{"compound": "MgAu2AgAl2", "space_group": "P-3m1", "method": "GGA-PBEsol", "density of states within about 0.2 eV of the Fermi energy [states/eV per atom]": 0.226, "Drude ħω_p (rms average over x, y and z) [eV]": 7.241, "ħω_p,ab [eV]": 7.375, "free-carrier plasma energy in the c direction [eV]": 6.967, "directionally averaged resistivity–mean free path product [10⁻¹⁶ Ω m²]": 11.31, "ab-plane ρ × λ [10⁻¹⁶ Ω m²]": 10.91}
{"compound": "Mn2CrTiTe6", "space_group": "R3", "method": "r2SCAN+rVV10", "V/N [Å³ per atom]": 26.0}